LaCuMg2Se4 (space group Cmcm) was studied in r2SCAN, where its bulk over shear modulus equals 2.34, its longitudinal sound speed equals 4.45 km/s, its transverse sound speed equals 2.32 km/s, its mean sound speed equals 2.60 km/s, its Debye temperature equals 275 K and its minimum lattice thermal conductivity equals 0.64 W/(m K).

Within r2SCAN, B-doped NiSi(100)/Si(111) interface (B on Si site) (1.3×10¹⁴ per cm²) (remark: a nearly equal site gives another shift; the contact is strongly strained; the reference site may not be converged; an idealized interface; this method failed its lab check) is found to have a segregation energy (from the interior of Si) of -0.60 eV, a segregation energy (from the interior of NiSi) of -1.10 eV and a partition energy (inside NiSi less inside Si) of 0.50 eV.

Within r2SCAN, Mg3Au5 (space group P4/mmm) is found to have a bulk modulus of 104 GPa.

Within r2SCAN, BaAu4Ga2Al (space group R-3m) is found to have a reflectance (450 nm) of 66 %, a reflectance (550 nm) of 65 %, a reflectance (633 nm) of 64 % and a reflectance (650 nm) of 64 %.

the BaO(110)/V(110) interface was studied in r2SCAN+rVV10 (remark: this method failed a lab check: a work of adhesion's change between two substrates), where its work of separation equals 1.97 J/m², its work of adhesion (at most twice the metal's surface energy) equals 1.97 J/m² and its contact angle equals 109 degrees.

Within r2SCAN with HSE06 band edges, the point defect Si_Ga in strontium gallium tantalate (Sr2GaTaO6) (space group I4/m) (in the growth that favours it most) (remark: further charges may be stable) is found to have a formation energy with Fermi level in mid gap of 0.47 eV.

Within r2SCAN, SrCaAgGe (space group F-43m) is found to have a formation energy of -0.47 eV per atom.

Within r2SCAN + SOC, Ba2SrSnO (space group Imma) (remark: The undoped crystal's own electrons and holes change the coefficient by 10 μV/K or more up to 10¹⁹ per cm³ at 300 K, up to 10²⁰ at 600 K and up to 10²⁰ at 900 K, and the second set's often at heavier doping and lower temperature too. Those values, of which some even have their sign reversed, hang on the overlap, and on giving electrons and holes the same relaxation time. r2SCAN can close a real gap. HSE06 gives these bands no gap) is found to have a undoped conductivity over relaxation time (a, 300 K) of 1.5 ×10¹⁸ per Ω m s, a undoped conductivity over relaxation time (a, 600 K) of 2.9 ×10¹⁸ per Ω m s, a undoped conductivity over relaxation time (a, 900 K) of 4.8 ×10¹⁸ per Ω m s, a undoped conductivity over relaxation time (b, 300 K) of 3.4 ×10¹⁸ per Ω m s, a undoped conductivity over relaxation time (b, 600 K) of 8.4 ×10¹⁸ per Ω m s and a undoped conductivity over relaxation time (b, 900 K) of 13 ×10¹⁸ per Ω m s.